formula	symmetry	theory	remark	result
SrMg2Sn2	I4/mmm	r2SCAN	-	elastic constant C<sub>11</sub> 84.3 GPa; elastic constant C<sub>12</sub> 13.6 GPa; elastic constant C<sub>13</sub> 25.5 GPa; elastic constant C<sub>33</sub> 84.9 GPa; elastic constant C<sub>44</sub> 21.2 GPa; elastic constant C<sub>66</sub> 16.7 GPa
MnMg<sub>2</sub>O<sub>3</sub>	Immm, orthorhombic	r2SCAN+U	-	elastic constant C<sub>11</sub> 308 GPa; elastic constant C<sub>12</sub> 106 GPa; elastic constant C<sub>13</sub> 67.0 GPa; elastic constant C<sub>22</sub> 276 GPa; elastic constant C<sub>23</sub> 111 GPa; elastic constant C<sub>33</sub> 321 GPa
In<sub>4</sub>Sc<sub>4</sub>Y<sub>5</sub>	I4/m, tetragonal	r2SCAN	elastically unstable	elastic constant C<sub>11</sub> 59.7 GPa; elastic constant C<sub>12</sub> 53.9 GPa; elastic constant C<sub>13</sub> 48.1 GPa; elastic constant C<sub>33</sub> 91.0 GPa; elastic constant C<sub>44</sub> 52.0 GPa; elastic constant C<sub>66</sub> 37.5 GPa
Al<sub>2</sub>GaIr<sub>2</sub>CoTi<sub>3</sub>	Amm2, orthorhombic	r2SCAN	-	elastic constant C<sub>11</sub> 286 GPa; elastic constant C<sub>12</sub> 114 GPa; elastic constant C<sub>13</sub> 110 GPa; elastic constant C<sub>22</sub> 315 GPa; elastic constant C<sub>23</sub> 161 GPa; elastic constant C<sub>33</sub> 308 GPa
SnSbSe<sub>2</sub>	P2<sub>1</sub>/m, monoclinic	r2SCAN+rVV10	-	elastic constant C<sub>11</sub> 39.4 GPa; elastic constant C<sub>12</sub> 24.4 GPa; elastic constant C<sub>13</sub> 16.8 GPa; elastic constant C<sub>22</sub> 55.1 GPa; elastic constant C<sub>23</sub> 15.3 GPa; elastic constant C<sub>33</sub> 45.9 GPa
zincochromite (zinc chromite)	-	r2SCAN+U	-	elastic constant C<sub>11</sub> 281 GPa; elastic constant C<sub>12</sub> 158 GPa; elastic constant C<sub>44</sub> 93.2 GPa
SrBi<sub>2</sub>Ta<sub>2</sub>O<sub>9</sub> (strontium bismuth tantalate)	Cmc2<sub>1</sub>, orthorhombic	r2SCAN+rVV10 and r2SCAN	-	elastic constant C<sub>11</sub> 104 GPa; elastic constant C<sub>12</sub> 1.2 GPa; elastic constant C<sub>13</sub> 11.8 GPa; elastic constant C<sub>22</sub> 177 GPa; elastic constant C<sub>23</sub> 73.4 GPa; elastic constant C<sub>33</sub> 173 GPa
WO<sub>5</sub>Se	Cc, monoclinic	r2SCAN	-	elastic constant C<sub>46</sub> -12.6 GPa
PbPdEr	P-62m, hexagonal	r2SCAN	-	elastic constant C<sub>11</sub> 154 GPa; elastic constant C<sub>12</sub> 67.4 GPa; elastic constant C<sub>13</sub> 77.2 GPa; elastic constant C<sub>33</sub> 115 GPa; elastic constant C<sub>44</sub> 53.6 GPa
Zn<sub>2</sub>FeZr<sub>6</sub>	P-62m, hexagonal	r2SCAN	-	elastic constant C<sub>11</sub> 156 GPa; elastic constant C<sub>12</sub> 74.6 GPa; elastic constant C<sub>13</sub> 77.5 GPa; elastic constant C<sub>33</sub> 115 GPa; elastic constant C<sub>44</sub> 33.5 GPa
Cd<sub>2</sub>Tm	P6/mmm, hexagonal	r2SCAN	-	elastic constant C<sub>11</sub> 136 GPa; elastic constant C<sub>12</sub> 43.1 GPa; elastic constant C<sub>13</sub> 41.4 GPa; elastic constant C<sub>33</sub> 81.1 GPa; elastic constant C<sub>44</sub> 32.3 GPa
Sc2PdGe	P21/m	r2SCAN	-	elastic constant C<sub>11</sub> 181 GPa; elastic constant C<sub>12</sub> 80.9 GPa; elastic constant C<sub>13</sub> 58.6 GPa; elastic constant C<sub>22</sub> 178 GPa; elastic constant C<sub>23</sub> 81.0 GPa; elastic constant C<sub>33</sub> 133 GPa